Calculated properties

DFT (PBE) run on Sc2MnRh5B2 (P4/mbm) finished: unit-cell volume = 268.6 Å³, number of atoms in the cell = 20, volume per atom = 13.43 Å³
r2SCAN+rVV10 run on monoclinic Ga15RhGe4Sb8Te4 (Cm) finished: conventional cell volume (64 atoms) = 1731 Å³
DFT (r2SCAN) run on tetragonal PdFeSc2 (P4/mmm) finished: unit-cell volume = 65.31 Å³, number of atoms in the cell = 4, volume per atom = 16.33 Å³
DFT (PBEsol) run on rhombohedral Cd5Mg3S8 (R3m) finished: unit cell volume (hexagonal axes) = 1149 Å³, number of formula units Z = 3
DFT (r2SCAN) run on La6Sb3PSe2 (C2/m) finished: unit cell volume (Z = 2) = 760.8 Å³
DFT (r2SCAN) run on WHg2TlF6 (Immm) finished: cell volume V (20 atoms) = 434.8 Å³, volume per atom = 21.74 Å³
DFT (LDA) run on cubic TaAlBa2O6 (Fm-3m) finished: unit cell volume = 490.7 Å³, number of formula units Z = 4
r2SCAN+U+rVV10 run on triclinic SnCrBeF6 (P1) finished: unit cell volume = 122.8 Å³, number of atoms in the cell = 9
DFT (PBEsol) run on delafossite CuCoO2 (R-3m) finished: unit cell volume (hexagonal axes) = 115.9 Å³, number of formula units Z = 3
MS-B86bl run on tetragonal Zn2PdRh (P4/mmm) finished: unit cell volume = 54.14 Å³, number of atoms in the cell = 4
DFT (PBEsol) run on triclinic ZnHg2PbTe4 (P1) finished: unit cell volume (16 atoms) = 514.3 Å³
MACE-MPA-0+D3(BJ) (machine-learned potential) run on triclinic In6P3As2Sb (P1) finished: unit cell volume = 336.4 Å³, number of formula units Z = 1, volume per atom = 28.03 Å³
r2SCAN+rVV10 run on cubic Tl2KCl6 (Fd-3m) finished: conventional cell volume (Z = 8) = 2661 Å³
rev-vdW-DF2 run on triclinic ordered BaAs1.25P1.75 (P1) finished: cell volume = 436.6 Å³, number of atoms in the cell = 16
DFT (r2SCAN) run on cubic Al3ScP4 (P-43m) finished: cell volume = 175.4 Å³, number of atoms in the cell = 8, volume per atom = 21.92 Å³
DFT (PBEsol) run on LiCaCoH6 (F-43m) finished: cell volume = 298.7 Å³, number of formula units Z = 4, volume per atom = 8.298 Å³
r2SCAN+D3(BJ)-ATM run on rock-salt InSe (Fm-3m) finished: unit cell volume = 198.6 Å³, number of formula units Z = 4
DFT (r2SCAN) run on trigonal Sc2YLa3O9 (P3m1) finished: cell volume V (15 atoms) = 212.6 Å³, volume per atom = 14.18 Å³
DFT (PBEsol) run on trigonal PdRb2C2 (P-3m1) finished: unit cell volume = 129.0 Å³, number of atoms in the cell = 5
SevenNet-0 (machine-learned potential) run on hexagonal ordered Mg0.75Cd0.25O (P-6m2) finished: unit cell volume (8 atoms) = 102.5 Å³, volume per atom = 12.82 Å³
PET-OMat-S (machine-learned potential) run on tetragonal VAl (P4/mmm) finished: cell volume (2 atoms) = 28.56 Å³, volume per atom = 14.28 Å³
DFT (r2SCAN) run on tetragonal NiCdNa4O3 (P4/mmm) finished: cell volume V (Z = 1) = 133.0 Å³
DFT (r2SCAN) run on triclinic Ta2Zr3Hf2ZnO16 (P1) finished: conventional cell volume = 260.4 Å³, number of formula units Z = 1
DFT (PBE) run on monoclinic Cr12Pr2P7 (Pm) finished: volume of the conventional unit cell = 292.3 Å³, number of atoms in the cell = 21
DFT (r2SCAN) run on orthorhombic WBa2O5 (Pnma) finished: unit cell volume (Z = 4) = 490.9 Å³, volume per atom = 15.34 Å³
DFT (PBEsol) run on monoclinic WNbGe2Si2 (C2/m) finished: cell volume = 175.8 Å³, number of formula units Z = 2, volume per atom = 14.65 Å³
SevenNet-l3i5 (machine-learned potential) run on PtAu3 (C2/m) finished: volume of the conventional unit cell (8 atoms) = 139.0 Å³
DFT (PBE) run on tetragonal NiLiH2 (P4/mmm) finished: unit cell volume = 25.80 Å³, number of formula units Z = 1, volume per atom = 6.450 Å³
DFT (r2SCAN) run on Sc6Ru4CuAu (I4/mmm) finished: unit-cell volume = 407.8 Å³, number of formula units Z = 2
DFT (r2SCAN) run on trigonal Al2In4N5P (P3m1) finished: unit-cell volume = 184.3 Å³, number of formula units Z = 1
r2SCAN+rVV10 run on RbRh2Sb2 (I4/mmm) finished: unit-cell volume = 258.3 Å³, number of atoms in the cell = 10
PET-OMat-S (machine-learned potential) run on rhombohedral VHfAl2N4 (R3m) finished: unit-cell volume (hexagonal axes) = 226.5 Å³, number of formula units Z = 3